First-principles data

[Boltzmann equation in r²SCAN+U, with Ca's mass set to 200.6] CaCu2O4 (I41/a), temperature: 300, mass of: Ca, mass: 200.6: relative coherence contribution to the lattice thermal conductivity at room temperature (BTE, r2SCAN+U, mass of one element modified) = 2.48 %, four-phonon scattering fraction for heat-carrying phonons at room temperature (BTE, r2SCAN+U, one element's mass changed) = 4.2 %, mean free path above which phonons carry half of the heat at room temperature (Boltzmann transport equation, r²SCAN+U, altered mass for one element) = 133.1 nm, a-axis phonon thermal conductivity κph at room temperature (Boltzmann transport, r2SCAN with Hubbard U, one element's mass artificially changed) = 10.06 W/m·K, b-axis κL at room temperature (r2SCAN+U, phonon BTE, one element's mass altered) = 10.06 W/m·K, phonon thermal conductivity in the c direction at room temperature from the BTE with r2SCAN+U force constants and an artificial mass for one element = 11.97 W/m·K